Computed values

crystal	symmetry	method	states at the Fermi level [per eV per atom]
RuAuAl₂	Cmmm, No. 65	DFT-r2SCAN	0.32
Ba₂RhPtGa	P4/nmm, No. 129	DFT-r2SCAN	0.49
La₂ScMg	P4/mmm, No. 123	DFT-r2SCAN	1.15
SrZnC	C2/m	DFT-r2SCAN	0.40
GaGeTe3	Cmc21	r2SCAN+rVV10	0.46
LiTh₂Si₂	P4/mbm, No. 127	DFT-r2SCAN	0.21
BaZnGa	P-6m2	DFT-r2SCAN	0.71
Y₃Mg₂Ir₃Zn	Amm2, No. 38	DFT-r2SCAN	0.44
SrAg₂InSe₄	I-42m, No. 121	r2SCAN+rVV10	0.24
ThRh₂Cd	P4/mmm, No. 123	DFT-r2SCAN	0.23
MgRh2Zn8	C2/m	DFT-r2SCAN	0.28
Fe2Ni2Cu	C2/m	DFT-r2SCAN	0.60